Computed values

| Compound | Space group | Functional | Cell volume (Z = 8) [Å³] |
|---|---|---|---|
| monoclinic Cu5FTe2 | P21/c, #14 | r2SCAN+rVV10 | 1077 |